First-principles data

Calculations on TaCo2 (space group Fd-3m, No. 227) with r²SCAN (remark: doubtful) yield a conventional cell volume (24 atoms) of 308.3 Å³ and a volume per atom of 12.85 Å³.
With r²SCAN, we obtain for Ba2Fe2Rh2BiAs3 (space group C2, No. 5) a unit-cell volume (Z = 2) of 439.4 Å³.
Calculations on CuAl3Sb2Te2 (space group P-4m2) with SOGGA yield a conventional cell volume of 222.8 Å³, a number of formula units Z of 1 and a volume per atom of 27.85 Å³.
Calculations on Hf6C5 (space group C2/m, No. 12) with PET-OMat-S (machine-learned potential) yield a unit cell volume of 301.6 Å³, a number of atoms in the cell of 22 and a volume per atom of 13.71 Å³.
Calculations on SnTe (space group R-3m, No. 166) with rev-vdW-DF2 yield a unit cell volume (hexagonal axes, Z = 6) of 403.7 Å³.
With r²SCAN, we obtain for Ca6PtCd3 (space group Immm, No. 71) a unit cell volume (Z = 4) of 1194 Å³.
Calculations on Ca2Ir4InSi3 (space group P-4m2) with SevenNet-l3i5 (machine-learned potential) yield a unit cell volume (Z = 1) of 181.7 Å³.
Calculations on ZrSn2S2Se4 (space group P-3m1) with LDA yield a volume of the unit cell (Z = 1) of 209.8 Å³.
With r²SCAN, we obtain for MoNi9Ga2 (space group P4/mmm, No. 123) a unit cell volume of 134.5 Å³ and a number of formula units Z of 1.
Calculations on ZrZn6 (space group Fm-3m) with MACE-MPA-0 (machine-learned potential) yield a unit cell volume (Z = 4) of 520.4 Å³.
With PBEsol, we obtain for CoIr2Zn (space group P4mm, No. 99) a unit cell volume (4 atoms) of 51.72 Å³ and a volume per atom of 12.93 Å³.
Calculations on AgLi2CuS2 (space group P-6m2, No. 187) with PBEsol yield a unit cell volume (Z = 1) of 93.66 Å³.
Calculations on LiSr2IrH6 (space group Fm-3m) with r²SCAN yield a volume of the conventional unit cell of 464.4 Å³, a number of atoms in the cell of 40 and a volume per atom of 11.61 Å³.
Calculations on Sc5Sb3 (space group P63/mcm, No. 193) with PBEsol yield a unit cell volume of 353.1 Å³, a number of formula units Z of 2 and a volume per atom of 22.07 Å³.
With r²SCAN, we obtain for TaMoPt2Al4 (space group Pmmm) a unit-cell volume of 121.8 Å³, a number of atoms in the cell of 8 and a volume per atom of 15.22 Å³.
With PBEsol, we obtain for IrPd2NiGe4 (space group Pm) a cell volume (8 atoms) of 120.4 Å³ and a volume per atom of 15.05 Å³.
With SevenNet-l3i5 (machine-learned potential), we obtain for Zr2Ta3NbN6 (space group P-6m2) a volume of the conventional unit cell of 134.4 Å³ and a number of formula units Z of 1.
With SevenNet-0 (machine-learned potential), we obtain for WMo (space group Cmmm, No. 65) a cell volume V of 64.47 Å³ and a number of formula units Z of 2.
With r²SCAN+U, we obtain for Lu2NiO5 (space group Pnma, No. 62) a volume of the conventional unit cell of 374.1 Å³ and a number of formula units Z of 4.
Calculations on Mg2La12InPb (space group P1, No. 1) with PW91 yield a unit-cell volume (Z = 1) of 545.2 Å³ and a volume per atom of 34.07 Å³.
Calculations on TaMo7 (space group Immm) with PBEsol yield a cell volume V of 249.3 Å³ and a number of atoms in the cell of 16.
With r²SCAN, we obtain for Ni3B (space group Pnma) a cell volume (Z = 4) of 146.4 Å³.
Calculations on YNi2P2 (space group P4/nmm) with r²SCAN yield a cell volume (10 atoms) of 141.6 Å³.
With r²SCAN+rVV10, we obtain for KNdCl4 (space group P4/nbm) a unit-cell volume (Z = 2) of 323.5 Å³.
Calculations on Y2Zr8O19 (space group P-4m2, No. 115) with r²SCAN yield a unit cell volume (Z = 1) of 341.6 Å³ and a volume per atom of 11.78 Å³.
With PBEsol, we obtain for α-quartz GeO2 (space group P3121, No. 152) a unit-cell volume (Z = 3) of 122.6 Å³.
Calculations on NdB6 (space group Pm-3m, No. 221) with r²SCAN yield a unit cell volume (7 atoms) of 70.42 Å³.
Calculations on cubic MgZrF6 with r²SCAN+rVV10 yield a volume of the unit cell (Z = 4) of 504.0 Å³.
Calculations on Ti2NiSi2 (space group C2/m, No. 12) with r²SCAN yield a conventional cell volume of 276.4 Å³ and a number of formula units Z of 4.
With PBE, we obtain for B1 PbS a unit-cell volume (Z = 4) of 216.1 Å³.
With PET-OMat-S (machine-learned potential), we obtain for GeAs2S2Te2 (space group Pmm2, No. 25) a unit cell volume (14 atoms) of 363.5 Å³ and a volume per atom of 25.97 Å³.
With r²SCAN, we obtain for La2Ni3Ge (space group R-3m, No. 166) a volume of the unit cell (hexagonal axes, 18 atoms) of 312.8 Å³ and a volume per atom of 17.38 Å³.